Simulation summary

With spin-polarised G0W0 from HSE06, we obtain for Cs2CrF6 (space group Fm-3m) (start: HSE06) a HSE06+G0W0 offset of the lowest empty d level above the conduction band minimum of 0.00 eV. With DFT (PBE), we obtain for Gd1 N2 Zr1 (space group R-3m) a K_0 of 197 GPa. Measurements on CdS (hexagonal, P63mc) at ambient pressure find a shear modulus of 15 GPa (293 K, polycrystal average from single-crystal data) and a Young's modulus of 42 GPa (polycrystal, 293 K). Measurements on CdS (wurtzite, zincblende) at ambient pressure find a hole mass of 0.8 m_e (300 K). With DFT (PBEsol), we obtain for zinc-blende CdS (space group F-43m) (under 2 GPa) a directionally averaged hole effective mass (harmonic mean) of 0.275 m_e, a VRH shear modulus G of 16.05 GPa, a Hill-averaged Young's modulus of 44.76 GPa, a second-order elastic constant C11 of 82.08 GPa and a second-order elastic constant C12 of 65.25 GPa. With r2SCAN meta-GGA, we obtain for Li3Ru5Si2 (space group I4/mmm) a D_calc of 7.90 g cm⁻³, a cohesive energy E_c of 4.70 eV/atom and a Fermi-level density of states of 0.80 per eV per atom. With optB86b-vdW, we obtain for I1 Lu1 O3 Zr1 (space group C2/m) a volume per atom of 18 Å³/atom. Calculations on Zn2SeTe (space group P-4m2) (at 2 GPa) with DFT (PBEsol) yield a unit-cell parameter a of 4.104 angstrom, a lattice parameter c of 5.773 angstrom, a D_calc of 5.761 g cm⁻³, an avg. NN distance r_NN of 2.479 angstrom, a shortest Zn–neighbor distance in the first coordination shell of 2.448 angstrom and a maximum first-shell bond length around zinc of 2.573 angstrom. In the lab, RbCl (Fm-3m) shows a longitudinal speed of sound of 3.056 km/s (rock salt, 295 K, Hill average from single-crystal stiffnesses, ultrasonic pulse), a transverse speed of sound of 1.62 km/s (B1, polycrystal) and a Debye temperature of 162 K (from elastic constants). With DFT (PBE), we obtain for rock-salt RbCl (space group Fm-3m) a longitudinal sound velocity v_l (polycrystalline) of 3.024 km s⁻¹, an aggregate shear-wave velocity V_S of 1.694 km s⁻¹ and an elastic Debye temperature θ_D of 167.6 K. Calculations on Rb4Ta3SbO12 (space group Pm) with r2SCAN meta-GGA yield an E_hull (compound itself excluded from the hull) of 40 meV atom⁻¹. With r2SCAN with independent particles and HSE06's gap, where absorption reaches 1 per μm, we obtain for Mo2Sb3BO12 (space group C2/c) (remark: by direct transitions alone, 0.09 eV above the indirect gap) an E(α = 1 μm⁻¹) of 3.58 eV. With r2SCAN+rVV10, we obtain for (ClOF3)2(Cl2) (space group P-1) a ΔE_f of -0.5 eV/atom. When Al (phase not stated) is measured, the band gap is 0 eV (a metal, no gap). With DFT (PBE), we obtain for Al (space group I41/amd) a calculated electronic band gap of 0.0 eV. With r2SCAN+rVV10, we obtain for As1 P1 Se6 Zn2 (space group R3) a calculated electronic band gap of 1.4 eV.